Simulation summary

Ni7Cu2Be3Si2 (R-3m) by r2SCAN meta-GGA -> total magnetization per formula unit 0.00 Bohr magnetons
FeNTi$_{3}$ (Pm$\bar{3}$m) by r2SCAN meta-GGA -> total magnetization per formula unit 2.09 Bohr magnetons
Ba2HfNbO6 (Fm-3m, #225) by r2SCAN meta-GGA (remark: the magnetic order is undecided) -> total magnetization per formula unit 0.00 Bohr magnetons
LaCoOsB2 (I-4m2) by r2SCAN meta-GGA -> total magnetization per formula unit 0.00 Bohr magnetons
HfMoN$_{2}$ (Pmmn) by r2SCAN meta-GGA -> total magnetization per formula unit 0.00 Bohr magnetons
MnO$_{6}$Sr$_{2}$Te (Fm$\bar{3}$m) by r2SCAN meta-GGA (remark: not the ground state) -> total magnetization per formula unit 5.0 Bohr magnetons
Ni$_{5}$PtTi$_{2}$ (Ama2) by r2SCAN meta-GGA -> total magnetization per formula unit 0.00 Bohr magnetons
CoMgO$_{6}$Sr$_{3}$ (R$\bar{3}$c) by r²SCAN+U (remark: the magnetic order is undecided) -> total magnetization per formula unit 5.00 Bohr magnetons